ordered Mg₀.₇₅Cd₀.₂₅Te [P4̄3m, cubic], self-localized electron by r²SCAN+rVV10 (remark: no self-trapped carrier was found) => self-trapping energy 0.00 eV
Mg₃WO₆ [R3̄, rhombohedral], hole trapped by its own lattice distortion by DFT (r2SCAN) => self-trapping energy 1.02 eV, level energy relative to the VBM (E − E_VBM) 2.61 eV, distortion energy E_dist 1.59 eV, hopping energy barrier E_hop 0.22 eV
ScAlCO [P6₃mc, hexagonal], self-localized electron by DFT (r2SCAN) (remark: no self-trapped carrier was found) => self-trapping energy 0.00 eV
magnesite (MgCO₃) [R3̄c, rhombohedral], hole trapped by its own lattice distortion by DFT (r2SCAN) => self-trapping energy 0.87 eV, level energy relative to the VBM (E − E_VBM) 2.18 eV, distortion energy E_dist 1.31 eV, hopping energy barrier E_hop 0.26 eV
ordered In₀.₂₅Al₀.₇₅As [P4̄3m, cubic], hole trapped by its own lattice distortion by DFT (r2SCAN) (remark: no self-trapped carrier was found) => self-trapping energy 0.00 eV
ordered In₀.₈₇₅Al₀.₁₂₅As [F4̄3m, cubic], self-localized electron by r²SCAN+rVV10 (remark: no self-trapped carrier was found) => self-trapping energy 0.00 eV
K₂Cd(SeO₃)₂ [R3̄m, rhombohedral], hole trapped by its own lattice distortion by DFT (r2SCAN) => self-trapping energy 0.87 eV, level energy relative to the VBM (E − E_VBM) 2.14 eV, distortion energy E_dist 1.27 eV, hopping energy barrier E_hop 0.40 eV
AgGa2AsSe2 [I-4m2], self-trapped electron by r²SCAN+rVV10 (remark: no self-trapped carrier was found) => self-trapping energy 0.00 eV
Sr₂Si₂Se₅ [P2₁/c, monoclinic], self-localized electron by r²SCAN+rVV10 => self-trapping energy 0.22 eV, E_c − E_t 0.85 eV, distortion energy E_dist 0.63 eV
Cd3Te2Se [Cc], self-trapped hole by r²SCAN+rVV10 (remark: no self-trapped carrier was found) => self-trapping energy 0.00 eV
Na₄AgF₅ [Immm, orthorhombic], self-localized electron by DFT (r2SCAN) => self-trapping energy 0.42 eV, E_c − E_t 1.88 eV, distortion energy E_dist 1.46 eV, hopping energy barrier E_hop 0.06 eV
Hg₂ZnS₃ [Cmc2₁, orthorhombic], hole trapped by its own lattice distortion by DFT (r2SCAN) (remark: no self-trapped carrier was found) => self-trapping energy 0.00 eV
LiNbAs₂O₇ [P1, triclinic], hole trapped by its own lattice distortion by DFT (r2SCAN) => self-trapping energy 0.87 eV, level energy relative to the VBM (E − E_VBM) 2.04 eV, distortion energy E_dist 1.17 eV, hopping energy barrier E_hop 0.40 eV
AgCu₂NbSe₄ [P4̄2m, tetragonal], self-localized electron by r²SCAN+rVV10 (remark: no self-trapped carrier was found) => self-trapping energy 0.00 eV
ilmenite-type CaSnO₃, self-localized electron by DFT (r2SCAN) (remark: no self-trapped carrier was found) => self-trapping energy 0.00 eV
GaAlP2 [R3m], self-trapped electron by DFT (r2SCAN) (remark: no self-trapped carrier was found) => self-trapping energy 0.00 eV
ordered K₁.₂₅Na₀.₇₅MoO₄ [P1, triclinic], hole trapped by its own lattice distortion by DFT (r2SCAN) => self-trapping energy 0.97 eV, level energy relative to the VBM (E − E_VBM) 3.53 eV, distortion energy E_dist 2.56 eV
Lu₆Ge₄O₁₇ [P2/c, monoclinic], self-localized electron by DFT (r2SCAN) => self-trapping energy 0.51 eV, E_c − E_t 2.86 eV, distortion energy E_dist 2.35 eV
Ga7Se10 [R32], self-trapped electron by r²SCAN+rVV10 (remark: no self-trapped carrier was found) => self-trapping energy 0.00 eV
ordered Mg₀.₅Hg₀.₅Se [P3m1, trigonal], hole trapped by its own lattice distortion by r²SCAN+rVV10 (remark: no self-trapped carrier was found) => self-trapping energy 0.00 eV
wurtzite ZnSe [P6₃mc, hexagonal], hole trapped by its own lattice distortion by DFT (r2SCAN) (remark: no self-trapped carrier was found) => self-trapping energy 0.00 eV
CaZr₂TeO₈ [Cmmm, orthorhombic], self-localized electron by DFT (r2SCAN) => self-trapping energy 0.45 eV, E_c − E_t 1.77 eV, distortion energy E_dist 1.32 eV, hopping energy barrier E_hop 0.38 eV
C20H10BF2N3S4 [P-1], self-trapped electron by r²SCAN+rVV10 => self-trapping energy 0.16 eV, E_c − E_t 0.38 eV, distortion energy E_dist 0.22 eV
Ca₃Al₃NbSi₂O₁₄ [P321, trigonal], hole trapped by its own lattice distortion by DFT (r2SCAN) => self-trapping energy 1.19 eV, level energy relative to the VBM (E − E_VBM) 2.72 eV, distortion energy E_dist 1.53 eV, hopping energy barrier E_hop 0.56 eV